Simulation summary

- CdGeAs2 (space group P-4m2): LAK unit cell volume (4 atoms) 107.7 Å³, volume per atom 26.92 Å³
- Sc2CrSiN4 (space group P-6m2): DFT (PBE) unit cell volume 91.50 Å³, number of formula units Z 1, volume per atom 11.44 Å³
- LaY2NC2 (space group P-3m1): r²SCAN+SOC unit-cell volume 102.5 Å³, number of formula units Z 1, volume per atom 17.09 Å³
- FeAlIrO6 (space group P-31c): r²SCAN+U conventional cell volume 179.5 Å³, number of atoms in the cell 18
- TiSiO4 (space group I41/a): PBEsol+SOC cell volume V 210.8 Å³, number of formula units Z 4
- Lu3ZrO (space group Pm-3m): DFT-LDA volume of the conventional unit cell 97.08 Å³, number of formula units Z 1, volume per atom 19.42 Å³
- KYS2 (space group P-3m1): TM volume of the conventional unit cell 103.0 Å³, number of formula units Z 1, volume per atom 25.74 Å³
- AsTe (space group P63/mmc): DFT-LDA volume of the conventional unit cell 99.54 Å³, number of formula units Z 2
- ScMgPS (space group Pnma): r²SCAN+rVV10 volume of the conventional unit cell (16 atoms) 297.6 Å³
- CdTe: PBEsol+D3 volume of the conventional unit cell 262.5 Å³, number of atoms in the cell 8
- CaMg3 (space group P63/mmc): PET-OMAD-S (machine-learned potential) cell volume 208.1 Å³, number of atoms in the cell 8, volume per atom 26.01 Å³
- Ca2Zn2SO3 (space group Pmm2): MACE-MPA-0 (machine-learned potential) unit-cell volume (8 atoms) 114.7 Å³